Computed values

SnCd2SiAs4 [I-4], at a temperature of 300 K by r²SCAN+rVV10 -> a-axis lattice thermal conductivity of a single 100 nm grain 2.7 W/(m·K), κ_L along b in a single 100 nm grain 2.7 W/(m·K), lattice thermal conductivity along the c axis within a single 100 nm grain 2.2 W/(m·K)
SnHgNa2Se3S [P1] by GGA-PBEsol -> electron band mass 0.21 m₀
Co11Zr3B4 [P6/mmm] by r2SCAN meta-GGA -> volume per atom 11.1 Å^3/atom
Zn2LaGe2 [I4/mmm] by r2SCAN meta-GGA -> CIE L* 82, redness (a*) 1, CIELAB b* (+ yellow, − blue) 3, CIE 1976 a,b chroma 3
Ga5CoNb [P4/mmm] by r2SCAN meta-GGA -> CIE L* 75, redness (a*) -3, CIELAB b* (+ yellow, − blue) 1, CIE 1976 a,b chroma 3
film of Te(10-10) on cubic GaN(100) by r²SCAN+rVV10 -> interfacial work of separation 2.02 J m⁻², shortest interatomic distance across the interface 1.95 Å, interface dipole barrier -2.72 eV
Zn4RbSbO7 [P63mc] by r2SCAN meta-GGA -> density-of-states mass of conduction electrons 0.22 m₀, CB effective density of states at 300 K 2.5e+18 cm^-3, energy separation between the two lowest conduction bands 1.86 eV, m_h* 3.4 m₀, density-of-states mass m_d* for holes 9.5 m₀, hole effective density of states (Nv) at 300 K 7.3e+20 cm^-3
NiMnSe2O8 [P-3m1] by HSE06 hybrid DFT (remark: not the ground state) -> lattice parameter a 5.345 Å, D_calc 4.293 g/cc, avg. NN distance r_NN 1.720 Å
Ta3AmO9 [P21/m] by r2SCAN meta-GGA -> energy above the convex hull 6 meV atom⁻¹, cohesive energy per atom 7.17 eV/atom, D_calc 9.24 g/cc, formation energy with SOC -3.197 eV/atom
amorphous Zr17Ti13.2La3.7O66 by r²SCAN+rVV10 (remark: a learned potential made the glass) -> mean Born effective charge of lanthanum 4.45 e, mean Born effective charge of oxygen -2.59 e, mean Born effective charge of titanium 4.88 e, mean Born effective charge of zirconium 5.28 e
Pt5ScSb [P4/mmm] by MACE-MPA-0 (machine-learned potential) -> formation energy -0.76 eV/atom
GaYTe2 [R-3m] by HSE06 hybrid DFT -> calculated E_g^dir 1.32 eV, calculated band gap in the presence of spin-orbit coupling 0.13 eV, calculated smallest direct gap including spin–orbit coupling (SOC) 1.23 eV
GaInB2N4 [Amm2], +3.6% strain along the [010] axis, no transverse cell relaxation by HSE06 hybrid DFT -> calculated minimum direct energy gap 2.960 eV
Ni4PdTi [F-43m], neutral Ni monovacancy (V_Ni), cell size N_atoms = 24 by HSE12 -> density of states within about 0.4 eV of the Fermi energy 0.289 states/eV per atom, degree of spin polarisation around E_F 20.34 %, M_tot per cell 8.388 μ_B, largest single-site spin moment (m_max) 1.036 μ_B
ZrBaTeO6 [P-31c] by r2SCAN meta-GGA -> mean vibrational wavenumber of the Ba sublattice 89 cm⁻¹, mean vibrational wavenumber of the Zr sublattice 222 cm⁻¹, mean vibrational wavenumber of the Te sublattice 250 cm⁻¹, mean vibrational wavenumber of the O sublattice 439 cm⁻¹
Mg6SeS5 [C2/m] by r2SCAN meta-GGA -> Fröhlich effective mass for holes 1.2 m₀, electron effective mass in the Fröhlich model 0.35 m₀
Zn3AuLa3 [Imm2] by r2SCAN meta-GGA -> NN Au–Zn separation 2.67 Å, Zn–Zn nearest-neighbor distance 2.68 Å, NN La–Zn separation 3.13 Å, NN La–Au separation 3.16 Å
Ba3As2Bi [P-62m] by r2SCAN meta-GGA -> electron band mass 0.31 m₀
W3Ni2Cs2O12 [P213], temperature: 300 by Boltzmann equation in PET-OMat, on a structure that the potential relaxed and DFT didn't (remark: without scattering by spins) -> κ_ph,b (300 K, MLIP + BTE) 0.70 W/(m·K), c-axis lattice thermal conductivity at 300 K from the Boltzmann transport equation with a machine-learned potential 0.70 W/(m·K)
rocksalt strontium polonide, free carriers (electrons) by HSE06 + SOC -> Seebeck coefficient at 300 K and a carrier concentration of 1e+18 cm⁻³ -472 μV K⁻¹, Seebeck coefficient at 300 K and a carrier concentration of 1e+19 cm⁻³ -277 μV K⁻¹, Seebeck coefficient at 300 K and a carrier concentration of 1e+20 cm⁻³ -108 μV K⁻¹, Seebeck coefficient at 300 K and a carrier concentration of 1e+21 cm⁻³ -28 μV K⁻¹
MnLaF7 [P21/c] by r²SCAN+U -> magnetic moment 0.00 μB/atom
PtTa3N [Pm-3m] by r2SCAN meta-GGA -> lowest Γ-point phonon frequency excluding acoustic modes (imaginary reported as negative) 87.26 cm⁻¹
P-4m2 AlInAs2(112) [zincblende (110)] on F-43m InAs(110), fit 2 by r²SCAN+rVV10 with HSE06 band edges (remark: not checked against measurements) -> VBO (AlInAs2 relative to InAs) -0.25 eV, CBO (AlInAs2 relative to InAs) 0.86 eV
AlNbO4 [C2/m], holes by HSE06 + SOC (remark: The holes are so heavy that they may hop rather than move in bands, which the calculation assumes) -> Seebeck coefficient at 300 K and a carrier concentration of 1e+18 cm⁻³ 720 μV K⁻¹, Seebeck coefficient at 300 K and a carrier concentration of 1e+19 cm⁻³ 521 μV K⁻¹, Seebeck coefficient at 300 K and a carrier concentration of 1e+20 cm⁻³ 323 μV K⁻¹, Seebeck coefficient at 300 K and a carrier concentration of 1e+21 cm⁻³ 127 μV K⁻¹